DFT results

Within DFT-r2SCAN, the (110) surface plane of cubic Sc2TcAl (Fm-3m, no. 225) is found to have a work function of 3.75 eV.
Within a dielectric-dependent hybrid with spin–orbit coupling, the Ba0.5Sr0.5Zr0.5Sn0.5O3/LaScO3 interface, pseudomorphic on Ba0.5Sr0.5Zr0.5Sn0.5O3(001) is found to have a valence band offset of Ba0.5Sr0.5Zr0.5Sn0.5O3 with respect to LaScO3 of -0.581 eV, a computed band gap Eg of Ba0.5Sr0.5Zr0.5Sn0.5O3 of 6.58 eV and a computed band gap Eg of LaScO3 of 6.06 eV.
Within r2SCAN+rVV10, amorphous Si81Y14Al5 oxynitride with 19% N (remark: a learned potential made the glass) is found to have a harmonic phonon specific heat at 500 K of 0.852 J g⁻¹ K⁻¹ and a harmonic phonon specific heat at 600 K of 0.906 J g⁻¹ K⁻¹.
Within the RPA on formation and cohesion (on r2SCAN's orbitals), trigonal Co5Al6 (P-3m1, no. 164) is found to have a cohesive energy in the random-phase approximation of 4.11 eV/atom.
EuGd(PO4)2 (I-4m2) was studied in DFT-r2SCAN, where its μ0M equals 1.01 T.
Within DFT-PBEsol, tetragonal Ba2AuInO4 (P4/mmm, no. 123) is found to have an optical extinction coefficient at a wavelength of 193 nm of 1.063.
Within HSE06+BSE, trigonal CsLiSnF6 (P312, no. 149) (keeping the CsLiTiF6 lattice) is found to have an Eb^exc of the direct-exciton ground state of 2.880 eV, a first bright exciton energy EX of 5.628 eV and a refractive index at 589 nm including excitonic effects of 1.516.
The (11-20) surface of HgCdS2 (P3m1) was studied in r2SCAN+rVV10, where its surface ionization potential (IP) equals 5.90 eV.